Simulation summary

TiTa2Mn3 [P4/mmm]; PET-OMat-S (machine-learned potential); lowest optical phonon at the zone centre (negative if imaginary) 76.95 cm⁻¹
ordered ZnSe0.875S0.125 [F-43m], point defect S_{i}, at the allowed chemical potentials that minimize its formation energy; r2SCAN with HSE06 band edges; formation energy with Fermi level in mid gap 2.05 eV
Ni3Pt [Pmmm]; r²SCAN; plasma frequency 6.40 eV; rms Fermi velocity 3.91 ×10⁵ m/s; resistivity times mean free path 6.10 ×10⁻¹⁶ Ω m²; lowest plasma frequency 6.08 eV; highest plasma frequency 6.65 eV; resistivity times mean free path along best axis 5.39 ×10⁻¹⁶ Ω m²
GaInNi2O5 [P-1]; r2SCAN+U; magnetic moment 0.00 μB/atom
PtZn2Ga8 [C2/m]; r²SCAN; plasma frequency 5.50 eV; rms Fermi velocity 8.47 ×10⁵ m/s; resistivity times mean free path 14.8 ×10⁻¹⁶ Ω m²; lowest plasma frequency 4.30 eV; highest plasma frequency 6.70 eV; resistivity times mean free path along best axis 11.0 ×10⁻¹⁶ Ω m²
O6RuSr4 [R-3c]; HSE; theoretical band gap 1.94 eV
NaCaLuH6 [P-6]; r2SCAN shifted to the HSE06 gap; onset of direct absorption at 1 per μm 4.79 eV; theoretical onset above band gap 0.56 eV; onset of direct absorption at 10 per μm 4.84 eV; direct absorption at 589 nm 0.00 per μm; efficiency of an ideal solar cell 0.5 μm thick by direct absorption 0.0 %
BaIn2Te4 [Cccm], T = 300 K; r2SCAN+rVV10; median free path (heat carriers) 30 nm; median speed (heat carriers) 1.4 km/s; median lifetime (heat carriers) 20 ps